First-principles data

Bi1 O5 V1 in C2/c by DFT-PBEsol -> volume of the conventional unit cell (28 atoms) 444.3 Å³
Ag1 Cs2 Cu1 Na4 O4 in Cmmm by DFT-r2SCAN -> volume of the conventional unit cell 440.3 Å³, number of formula units Z 2
Ge1 Hf2 O8 Si1 in P2/m by DFT-PBEsol -> volume of the conventional unit cell 126.2 Å³, number of atoms in the cell 12
Al4 As3 P1 in P-43m by MACE-MPA-0+D3(BJ) (machine-learned potential) -> volume of the conventional unit cell 176.4 Å³, number of formula units Z 1
Ge1 Ni1 Si1 V1 in Pmn21 by DFT-PBEsol -> volume of the conventional unit cell 101.1 Å³, number of atoms in the cell 8
Ir1 Sc6 Zn5 in Cmmm by DFT-r2SCAN -> volume of the conventional unit cell 433.7 Å³, number of formula units Z 2
In4 P4 S1 Zn1 in R3m by DFT-r2SCAN -> volume of the conventional unit cell (hexagonal axes) 740.3 Å³, number of formula units Z 3
AgAl in R-3m by EAM (force field) (remark: doubtful: it relaxed to a cell whose proportions differ from the given one's by over 8%) -> volume of the conventional unit cell (hexagonal axes, 6 atoms) 99.87 Å³, volume per atom 16.65 Å³
Ag1 Au2 In1 Pd1 in P3m1 by DFT-HSE06 -> volume of the conventional unit cell 98.87 Å³, number of formula units Z 1
Ge3 Pb3 S2 Se4 in P-3m1 by DFT-PBEsol -> volume of the conventional unit cell (Z = 1) 287.1 Å³
Mo3Al in Fm-3m by SevenNet-l3i5 (machine-learned potential) -> volume of the conventional unit cell 248.1 Å³, number of atoms in the cell 16
S1 Y1 in F-43m by PET-OMat-S (machine-learned potential) -> volume of the conventional unit cell 229.9 Å³, number of formula units Z 4, volume per atom 28.74 Å³
C1 Ni3 in P6322 by DFT-r2SCAN -> volume of the conventional unit cell 76.73 Å³, number of atoms in the cell 8
rock-salt SnTe in Fm-3m by DFT-PBEsol -> volume of the conventional unit cell 247.4 Å³, number of atoms in the cell 8
Al1 Cu4 Ti1 in F-43m by DFT-r2SCAN -> volume of the conventional unit cell (24 atoms) 311.5 Å³
Ti3 W1 in Amm2 by DFT-PBEsol -> volume of the conventional unit cell 129.3 Å³, number of atoms in the cell 8
Hg1 Mg2 Se4 Zn1 in I-42m by PET-OMat-S (machine-learned potential) -> volume of the conventional unit cell 431.0 Å³, number of formula units Z 2
YPt2Pd in Cmmm by DFT-PBEsol -> volume of the conventional unit cell 133.9 Å³, number of formula units Z 2
Cd1 Mg1 O2 in R-3m by DFT-r2SCAN -> volume of the conventional unit cell (hexagonal axes) 134.2 Å³, number of atoms in the cell 12
Br2 Li1 O4 Sb3 in Amm2 by DFT-r2SCAN -> volume of the conventional unit cell (20 atoms) 352.6 Å³
Al1 Ga1 Sb2 in P-4m2 by PBE+D3(BJ) -> volume of the conventional unit cell 115.5 Å³, number of formula units Z 1, volume per atom 28.87 Å³
O3 W1 in P21/c by r2SCAN+rVV10 -> volume of the conventional unit cell 203.8 Å³, number of formula units Z 4, volume per atom 12.74 Å³
Mg2AgAl in P63/mmc by DFT-r2SCAN -> volume of the conventional unit cell (8 atoms) 154.0 Å³
SrPb3 in Pm-3m by DFT-PBEsol -> volume of the conventional unit cell 120.5 Å³, number of atoms in the cell 4
Ag3 Co4 Ru1 in Pmmm by DFT-PBEsol -> volume of the conventional unit cell (8 atoms) 105.9 Å³
N4 Ti3 in Pnma by HSE12 -> volume of the conventional unit cell 274.0 Å³, number of atoms in the cell 28
Ni1 Ru2 in C2/c by DFT-r2SCAN -> volume of the conventional unit cell (12 atoms) 150.5 Å³, volume per atom 12.54 Å³
Ba2 O3 Tl2 in R-3m by r2SCAN+rVV10 -> volume of the conventional unit cell (hexagonal axes, 21 atoms) 459.9 Å³
LuNb3O6 in P63/mcm by r2SCANh -> volume of the conventional unit cell (20 atoms) 248.0 Å³, volume per atom 12.40 Å³
Sc3 Si4 V2 in P21/c by DFT-PBE -> volume of the conventional unit cell 291.4 Å³, number of atoms in the cell 18, volume per atom 16.19 Å³
Au3SnSb in P2/m by DFT (LDA) -> volume of the conventional unit cell 221.7 Å³, number of atoms in the cell 10, volume per atom 22.17 Å³
Cd2 Mg1 Te4 Zn1 in I-4 by r2SCAN+rVV10 -> volume of the conventional unit cell 524.0 Å³, number of atoms in the cell 16